## RhIr3Sb4Se4 (R3)
r2SCAN results
K_0: 137 GPa

## SrMgZn2O4 (Cm)
r2SCAN results
K_0: 105 GPa